[r2SCAN+U] PbFeO(BO3) (Pnma, no. 62): number of 2p electrons per boron atom in filled states = 1.0, occupied B 2p band centre relative to the VBM = -4.65 eV, number of 2p electrons per oxygen atom in filled states = 5.0, occupied O 2p band centre relative to the VBM = -3.08 eV
[r2SCAN] ScCuIn (P-6m2, no. 187): number of 3d electrons per scandium atom in filled states = 1.8, occupied Sc 3d band centre relative to E_F = -1.81 eV, number of 3d electrons per copper atom in filled states = 9.7, occupied Cu 3d band centre relative to E_F = -3.14 eV, number of 5s electrons per indium atom in filled states = 1.2, occupied In 5s band centre relative to E_F = -6.15 eV
[r2SCAN] MgPd2Zn10 (Fmmm, no. 69): number of 4d electrons per palladium atom in filled states = 9.6, occupied Pd 4d band centre relative to E_F = -3.47 eV, number of 3d electrons per zinc atom in filled states = 10, occupied Zn 3d band centre relative to E_F = -7.71 eV
[r2SCAN] Sc2RuGa2 (C2/m, no. 12): number of 4p electrons per gallium atom in filled states = 2.4, occupied Ga 4p band centre relative to E_F = -2.56 eV
[r2SCAN+U] LiPu4F10 (P-1, no. 2): number of 6d electrons per plutonium atom in filled states = 0.8, occupied Pu 6d band centre relative to E_F = -8.54 eV, number of 5f electrons per plutonium atom in filled states = 5.8, occupied Pu 5f band centre relative to E_F = -1.03 eV, number of 2p electrons per fluorine atom in filled states = 5.5, occupied F 2p band centre relative to E_F = -8.10 eV
[r2SCAN] Yb3Ir3Ga8 (Immm): number of 4s electrons per gallium atom in filled states = 1.0, occupied Ga 4s band centre relative to E_F = -7.02 eV, number of 4p electrons per gallium atom in filled states = 2.1, occupied Ga 4p band centre relative to E_F = -3.52 eV
[r2SCAN] LaPd2Zn5 (Immm, no. 71): number of 5d electrons per lanthanum atom in filled states = 2.5, occupied La 5d band centre relative to E_F = -2.16 eV, number of 4f electrons per lanthanum atom in filled states = 0.2, occupied La 4f band centre relative to E_F = -1.78 eV, number of 4d electrons per palladium atom in filled states = 9.5, occupied Pd 4d band centre relative to E_F = -3.41 eV
[r2SCAN] plutonium monosulfide (R-3m, no. 166): number of 6d electrons per plutonium atom in filled states = 2.2, number of 5f electrons per plutonium atom in filled states = 5.5, occupied Pu 5f band centre relative to E_F = -1.19 eV, number of 3p electrons per sulfur atom in filled states = 4.2, occupied S 3p band centre relative to E_F = -4.70 eV
[r2SCAN] Na4Ho3BiO8 (R-3m, no. 166): number of 2p electrons per oxygen atom in filled states = 5.0, occupied O 2p band centre relative to the VBM = -2.50 eV
[r2SCAN+U] Na2UNpO6 (P2_1/c, no. 14): number of 5f electrons per neptunium atom in filled states = 3.6, occupied Np 5f band centre relative to the VBM = -1.67 eV, number of 2p electrons per oxygen atom in filled states = 4.7, occupied O 2p band centre relative to the VBM = -2.94 eV
[r2SCAN] NbNi2Rh6 (C2/m, no. 12): number of 4d electrons per niobium atom in filled states = 4.1, occupied Nb 4d band centre relative to E_F = -3.16 eV, number of 3d electrons per nickel atom in filled states = 8.7, occupied Ni 3d band centre relative to E_F = -1.90 eV, number of 4d electrons per rhodium atom in filled states = 8.2, occupied Rh 4d band centre relative to E_F = -2.97 eV
[r2SCAN] W3NiRh4 (I4/mmm): number of 5d electrons per tungsten atom in filled states = 4.8, occupied W 5d band centre relative to E_F = -3.24 eV, number of 3d electrons per nickel atom in filled states = 8.8, occupied Ni 3d band centre relative to E_F = -1.84 eV, number of 4d electrons per rhodium atom in filled states = 8.2, occupied Rh 4d band centre relative to E_F = -3.40 eV
[r2SCAN+rVV10] C15H9F5N2O2 (P-1): number of 2p electrons per nitrogen atom in filled states = 3.7, occupied N 2p band centre relative to the VBM = -5.72 eV, number of 2p electrons per fluorine atom in filled states = 5.2, occupied F 2p band centre relative to the VBM = -6.56 eV
[r2SCAN] Y2WO4(TeO3)2 (C2/c, no. 15): number of 5p electrons per tellurium atom in filled states = 1.9, occupied Te 5p band centre relative to the VBM = -4.25 eV, number of 2p electrons per oxygen atom in filled states = 4.9, occupied O 2p band centre relative to the VBM = -2.69 eV
[r2SCAN] PdPt3Ga2 (Pmc2_1, no. 26): number of 4p electrons per gallium atom in filled states = 2.2, occupied Ga 4p band centre relative to E_F = -4.52 eV
[r2SCAN+rVV10] La4SiBr6 (Pbam, no. 55): number of 4p electrons per bromine atom in filled states = 5.3, occupied Br 4p band centre relative to E_F = -4.87 eV
[r2SCAN] La2AgIn2 (C2/m): number of 5d electrons per lanthanum atom in filled states = 2.0, occupied La 5d band centre relative to E_F = -1.60 eV, number of 4f electrons per lanthanum atom in filled states = 0.1, occupied La 4f band centre relative to E_F = -0.97 eV, number of 4d electrons per silver atom in filled states = 9.7, occupied Ag 4d band centre relative to E_F = -4.88 eV
[r2SCAN] TiPt3Cu2 (Cmmm, no. 65): number of 3d electrons per titanium atom in filled states = 2.8, occupied Ti 3d band centre relative to E_F = -3.13 eV, number of 5d electrons per platinum atom in filled states = 9.0, occupied Pt 5d band centre relative to E_F = -3.75 eV, number of 3d electrons per copper atom in filled states = 9.7, occupied Cu 3d band centre relative to E_F = -2.69 eV
[r2SCAN] Ni3Cu3Zn (P6_3/m, no. 176): number of 3d electrons per nickel atom in filled states = 8.9, occupied Ni 3d band centre relative to E_F = -1.74 eV, number of 3d electrons per copper atom in filled states = 9.8, occupied Cu 3d band centre relative to E_F = -3.13 eV, number of 3d electrons per zinc atom in filled states = 10, occupied Zn 3d band centre relative to E_F = -7.60 eV
[r2SCAN] Ba8Au5Ge (I-4): number of 4p electrons per germanium atom in filled states = 4.3, occupied Ge 4p band centre relative to E_F = -1.08 eV
[r2SCAN] SrCa3S4 (P4/mmm, no. 123): number of 3p electrons per sulfur atom in filled states = 5.5, occupied S 3p band centre relative to the VBM = -1.32 eV
[r2SCAN] Ti2Ta4Al3C3 (C2/c): number of 2p electrons per carbon atom in filled states = 3.3, occupied C 2p band centre relative to E_F = -4.63 eV
[r2SCAN] Ni2In2Ga (Immm): number of 4s electrons per gallium atom in filled states = 1.2, occupied Ga 4s band centre relative to E_F = -6.61 eV, number of 4p electrons per gallium atom in filled states = 2.2, occupied Ga 4p band centre relative to E_F = -4.42 eV
[r2SCAN+rVV10] C22H30MnN12O8 (P-1, no. 2): number of 3d electrons per manganese atom in filled states = 5.2, occupied Mn 3d band centre relative to the VBM = -1.81 eV, number of 2p electrons per carbon atom in filled states = 2.4, occupied C 2p band centre relative to the VBM = -6.45 eV, number of 2p electrons per oxygen atom in filled states = 4.8, occupied O 2p band centre relative to the VBM = -5.35 eV